DFT (r2SCAN) gives Sr₂Cu₃Zn (space group Fmmm, No. 69) an energy above the hull (EAH) of 52 meV atom⁻¹, a cohesive energy of 2.87 eV/atom, a D(E_F) of 0.51 per eV per atom, a band value of the electronic specific heat coefficient of 7.14 mJ/(mol K²) and a density of 5.22 g cm⁻³.
DFT (r2SCAN) gives La₄RuCu (space group C2/c, No. 15) an energy above the hull (EAH) of 72 meV atom⁻¹, a cohesive energy of 4.49 eV/atom, a D(E_F) of 1.08 per eV per atom, a band value of the electronic specific heat coefficient of 15.30 mJ/(mol K²) and a density of 7.03 g cm⁻³.
DFT (r2SCAN) predicts that Ni₂Pt₅Zn (space group Pbam, No. 55) has an energy above the hull (EAH) of 24 meV atom⁻¹, a cohesive energy of 5.12 eV/atom, a D(E_F) of 0.74 per eV per atom, a band value of the electronic specific heat coefficient of 13.92 mJ/(mol K²), a density of 17.18 g cm⁻³ and a formation enthalpy with spin-orbit coupling of -0.212 eV/atom.
DFT (r2SCAN) predicts that ZrTi₅Sn₃ (space group P6₃/mcm, No. 193) has an energy above the hull (EAH) of 34 meV atom⁻¹, a cohesive energy of 4.73 eV/atom, a D(E_F) of 0.10 per eV per atom, a band value of the electronic specific heat coefficient of 2.07 mJ/(mol K²), a density of 6.70 g cm⁻³ and a formation enthalpy with spin-orbit coupling of -0.406 eV/atom.
DFT (r2SCAN) predicts that SrMgCo₂Ge₂ (space group P3̄m1, No. 164) has an energy above the hull (EAH) of 67 meV atom⁻¹, a cohesive energy of 3.76 eV/atom, a D(E_F) of 0.50 per eV per atom, a band value of the electronic specific heat coefficient of 7.02 mJ/(mol K²) and a density of 5.64 g cm⁻³.
DFT (r2SCAN) predicts that LaY₂Mg₃Ir₃ (space group Amm2, No. 38) has an energy above the hull (EAH) of 14 meV atom⁻¹, a cohesive energy of 4.98 eV/atom, a D(E_F) of 0.51 per eV per atom, a band value of the electronic specific heat coefficient of 10.89 mJ/(mol K²), a density of 8.45 g cm⁻³ and a formation enthalpy with spin-orbit coupling of -0.655 eV/atom.
DFT (r2SCAN) predicts that YRh2Ir3 (space group P6/mmm) has an energy above the hull (EAH) of 87 meV atom⁻¹, a cohesive energy of 6.43 eV/atom, a D(E_F) of 1.06 per eV per atom, a band value of the electronic specific heat coefficient of 15.00 mJ/(mol K²), a density of 14.24 g cm⁻³ and a formation enthalpy with spin-orbit coupling of -0.389 eV/atom.
DFT (r2SCAN) gives Sc₃RuGa₃Sn₂ (space group P6̄2m, No. 189) an energy above the hull (EAH) of 35 meV atom⁻¹, a cohesive energy of 4.33 eV/atom, a D(E_F) of 0.26 per eV per atom, a band value of the electronic specific heat coefficient of 5.49 mJ/(mol K²), a density of 6.42 g cm⁻³ and a formation enthalpy with spin-orbit coupling of -0.616 eV/atom.
DFT (r2SCAN) predicts that Ba₃Au₄Zn₂ (space group C2/m, No. 12) has an energy above the hull (EAH) of 0.0 meV atom⁻¹, a cohesive energy of 3.20 eV/atom, a D(E_F) of 0.68 per eV per atom, a band value of the electronic specific heat coefficient of 14.49 mJ/(mol K²), a density of 8.75 g cm⁻³ and a formation enthalpy with spin-orbit coupling of -0.674 eV/atom.
DFT (r2SCAN) gives Y₄IrSi₃ (space group Pmm2, No. 25) an energy above the hull (EAH) of 43 meV atom⁻¹, a cohesive energy of 5.60 eV/atom, a D(E_F) of 0.61 per eV per atom, a band value of the electronic specific heat coefficient of 11.44 mJ/(mol K²), a density of 5.99 g cm⁻³ and a formation enthalpy with spin-orbit coupling of -0.901 eV/atom.
DFT (r2SCAN) predicts that Ba₂MgGa₄Ge₃ (space group P4̄m2, No. 115) has an energy above the hull (EAH) of 122 meV atom⁻¹, a cohesive energy of 3.27 eV/atom, a D(E_F) of 0.35 per eV per atom, a band value of the electronic specific heat coefficient of 8.3 mJ/(mol K²) and a density of 5.62 g cm⁻³.
DFT (r2SCAN) gives SrLa₃Ir₈ (space group R3m, No. 160) an energy above the hull (EAH) of 7 meV atom⁻¹, a cohesive energy of 6.55 eV/atom, a D(E_F) of 0.82 per eV per atom, a band value of the electronic specific heat coefficient of 23.3 mJ/(mol K²), a density of 14.84 g cm⁻³ and a formation enthalpy with spin-orbit coupling of -0.671 eV/atom.
r2SCAN+rVV10 gives mitrofanovite Pt₃Te₄ an energy above the hull (EAH) of 0.0 meV atom⁻¹, a cohesive energy of 4.46 eV/atom, a D(E_F) of 0.29 per eV per atom, a band value of the electronic specific heat coefficient of 4.76 mJ/(mol K²), a density of 10.97 g cm⁻³ and a formation enthalpy with spin-orbit coupling of -0.380 eV/atom.
DFT (r2SCAN) predicts that Sc8AgGa2 (space group C2/m) has an energy above the hull (EAH) of 80 meV atom⁻¹, a cohesive energy of 3.98 eV/atom, a D(E_F) of 0.64 per eV per atom, a band value of the electronic specific heat coefficient of 16.5 mJ/(mol K²) and a density of 4.14 g cm⁻³.
DFT (r2SCAN) predicts that Rh₄Zn₃Ga (space group P4/mmm, No. 123) has an energy above the hull (EAH) of 0.0 meV atom⁻¹, a cohesive energy of 4.19 eV/atom, a D(E_F) of 0.36 per eV per atom, a band value of the electronic specific heat coefficient of 6.72 mJ/(mol K²) and a density of 10.57 g cm⁻³.
DFT (r2SCAN) predicts that Hf₂RuAu (space group P4/mmm, No. 123) has an energy above the hull (EAH) of 101 meV atom⁻¹, a cohesive energy of 6.23 eV/atom, a D(E_F) of 0.61 per eV per atom, a band value of the electronic specific heat coefficient of 5.72 mJ/(mol K²), a density of 14.96 g cm⁻³ and a formation enthalpy with spin-orbit coupling of -0.645 eV/atom.